Computed values

Sn3Ge [P-4m2] | GFN1-xTB (tight binding) | unit cell volume 124.2 Å³ | number of formula units Z 1
Pt4GeSi [P-6m2] | DFT (PBE) | conventional cell volume (6 atoms) 93.57 Å³
hexagonal NbMoN2 [P63/mmc, hexagonal] | MACE-MPA-0 (machine-learned potential) | unit-cell volume 83.13 Å³ | number of formula units Z 2 | volume per atom 10.39 Å³
orthorhombic HgZn2O3 [Fdd2, orthorhombic] | r2SCAN meta-GGA | unit cell volume 1289 Å³ | number of formula units Z 16
monoclinic PmTiO3Cl [C2/m, monoclinic] | HSE06 hybrid DFT | unit cell volume (24 atoms) 377.3 Å³
tetragonal CoB [I41/amd, tetragonal] | r2SCAN meta-GGA | unit cell volume (16 atoms) 122.7 Å³ | volume per atom 7.670 Å³
Mg3ZnSn2O8 [P-3m1] | PET-OMat-S+D3(BJ) (machine-learned potential) | cell volume 170.0 Å³ | number of atoms in the cell 14 | volume per atom 12.14 Å³
1T-VS2 [P-3m1, trigonal] | rev-vdW-DF2 | conventional cell volume 49.98 Å³ | number of atoms in the cell 3
Rb4In4As3P [P1] | r2SCAN meta-GGA | volume of the conventional unit cell (12 atoms) 394.0 Å³
orthorhombic Ta4Mo2Zn3Ga [Amm2, orthorhombic] | r2SCAN meta-GGA | unit cell volume (Z = 2) 315.4 Å³ | volume per atom 15.77 Å³
2H-WSe2 [P63/mmc] | GFN1-xTB (tight binding) | cell volume (6 atoms) 113.1 Å³
hexagonal TiAgIn [P63/mmc, hexagonal] | PET-OMat-S (machine-learned potential) | unit cell volume (6 atoms) 114.5 Å³ | volume per atom 19.08 Å³
Li8GeO6 [P63cm] | r2SCAN meta-GGA | conventional cell volume 276.9 Å³ | number of atoms in the cell 30
trigonal GeSi4C5 [P3m1, trigonal] | DFT-LDA | volume of the conventional unit cell 105.0 Å³ | number of formula units Z 1
Ti3MoSi2 [Fmm2] | vdW-DF3-opt2 | volume of the conventional unit cell (24 atoms) 359.5 Å³
triclinic Cu2CdGeTe4 [P1, triclinic] | DFT (PBEsol) | volume of the conventional unit cell 453.5 Å³ | number of formula units Z 2
orthorhombic PdNiGaAs [Pmn21, orthorhombic] | r2SCAN+rVV10 | conventional cell volume (Z = 2) 117.8 Å³
tetragonal CoNiGa2 [P4/mmm, tetragonal] | SevenNet-0 (machine-learned potential) | unit cell volume (4 atoms) 48.57 Å³ | volume per atom 12.14 Å³
face-centered cubic Al | DFT (PBEsol) | volume of the unit cell (4 atoms) 64.77 Å³
monoclinic SnSi2Ge3 [Cc, monoclinic] | GFN1-xTB (tight binding) | unit cell volume 585.7 Å³ | number of atoms in the cell 24
tetragonal Cd2SnPbSb4 [I-4, tetragonal] | HSE06 hybrid DFT | unit cell volume 571.0 Å³ | number of formula units Z 2 | volume per atom 35.69 Å³
trigonal Mg4GeSiO8 [P3m1, trigonal] | rigid-ion Morse (force field) | conventional cell volume 155.3 Å³ | number of atoms in the cell 14
monoclinic Li3Fe2(AsO4)3 [P21/c, monoclinic] | r2SCAN+U | unit cell volume (80 atoms) 945.6 Å³ | volume per atom 11.82 Å³
rhombohedral FrRhF6 [R-3, rhombohedral] | HSE06 hybrid DFT | cell volume V (hexagonal axes) 487.4 Å³ | number of atoms in the cell 24 | volume per atom 20.31 Å³
monoclinic Hf5TiMo2N8 [P2/m, monoclinic] | r2SCAN meta-GGA | unit-cell volume 175.5 Å³ | number of atoms in the cell 16 | volume per atom 10.97 Å³
orthorhombic Rh6Ga3Si [Pmn21, orthorhombic] | r2SCAN meta-GGA | unit cell volume (20 atoms) 270.0 Å³ | volume per atom 13.50 Å³
CuTiN2 [Pnma] | PET-OMat-S (machine-learned potential) | cell volume V 176.9 Å³ | number of formula units Z 4 | volume per atom 11.06 Å³
trigonal As2Se3 [P-3m1, trigonal] | PBEsol+D3 | volume of the unit cell (Z = 1) 115.4 Å³
orthorhombic PdPt3Si2 [Pmc21, orthorhombic] | r2SCAN meta-GGA | conventional cell volume (Z = 2) 174.8 Å³
rhombohedral RbGdS2 [R-3m, rhombohedral] | r2SCAN+rVV10 | conventional cell volume (hexagonal axes) 330.8 Å³ | number of atoms in the cell 12 | volume per atom 27.57 Å³
monoclinic Y4O4I3Br [Cm, monoclinic] | r2SCAN+D3(BJ) | unit-cell volume (24 atoms) 602.9 Å³ | volume per atom 25.12 Å³
brookite TiO2 [Pbca, orthorhombic] | GFN1-xTB (tight binding) | unit cell volume (Z = 8) 230.6 Å³ | volume per atom 9.610 Å³